DFT results

We ran r²SCAN on Pt$_2$Cr (I4/mmm) and found that its hull distance is 0.0 meV per atom, its cohesion energy is 5.36 eV per atom, its DOS at E$_F$ is 0.56 per eV per atom, its unrenormalised electronic heat capacity coefficient is 3.93 mJ/(mol K²), its ρ$_{calc}$ is 16.83 g cm⁻³ and its heat of formation with spin-orbit effects included is -0.393 eV per atom.

We ran r²SCAN on Al$_2$Ga$_9$Ag (C2/m) and found that its hull distance is 120 meV per atom, its cohesion energy is 2.85 eV per atom, its DOS at E$_F$ is 0.34 per eV per atom, its unrenormalised electronic heat capacity coefficient is 9.5 mJ/(mol K²) and its ρ$_{calc}$ is 6.08 g cm⁻³.

We ran r2SCAN+U on Pu$_3$LiK$_4$O$_8$ (C2/m) and found that its hull distance is 48 meV per atom, its DOS at E$_F$ is 0.21 per eV per atom, its unrenormalised electronic heat capacity coefficient is 8.0 mJ/(mol K²), its ρ$_{calc}$ is 6.47 g cm⁻³ and its DOS(E$_F$) (with SOC) is 0.22 per eV per atom.

When AuBa$_4$Se$_3$ (Pm$\bar{3}$m) is calculated with r2SCAN+rVV10, the hull distance is 90 meV per atom, the cohesion energy is 4.50 eV per atom, the DOS at E$_F$ is 0.33 per eV per atom, the unrenormalised electronic heat capacity coefficient is 6.16 mJ/(mol K²), the ρ$_{calc}$ is 5.64 g cm⁻³ and the heat of formation with spin-orbit effects included is -1.899 eV per atom.

We ran r²SCAN on Au$_6$SrBa$_2$ (P6/mmm) and found that its hull distance is 9 meV per atom, its cohesion energy is 3.73 eV per atom, its DOS at E$_F$ is 0.30 per eV per atom, its unrenormalised electronic heat capacity coefficient is 6.39 mJ/(mol K²), its ρ$_{calc}$ is 10.37 g cm⁻³ and its heat of formation with spin-orbit effects included is -0.784 eV per atom.

We ran r²SCAN on CaPb3F8 (Pm-3m) and found that its mean linear thermal expansivity at 300 K is 21.47 ppm/°C, its overall Grueneisen parameter (T = 300 K) is 2.201, its constant-pressure heat capacity (Cp) at 300 K is 289.9 J/(mol K) and its S_298.15 is 393.1 J/(mol K).

We ran PBEsol+DMFT on TiHf$_4$N$_5$(110) (I4/m) (10.0 Å thick layer) and found that its electronic specific heat coefficient is 8.96 mJ/(mol K²).

When 6H-ZnSe (P63mc) is calculated with r²SCAN, the heat capacity C$_v$ at 50 K is 16.4 J/(mol K), the heat capacity C$_v$ at 100 K is 33.2 J/(mol K), the heat capacity C$_v$ at 200 K is 44.4 J/(mol K), the heat capacity C$_v$ at 298 K is 47.4 J/(mol K), the heat capacity C$_v$ at 600 K is 49.2 J/(mol K) and the heat capacity C$_v$ at 1000 K is 49.6 J/(mol K). As measured, ZnSe (F-43m) has a heat capacity of 49 J/(mol K) (polycrystal, CVD).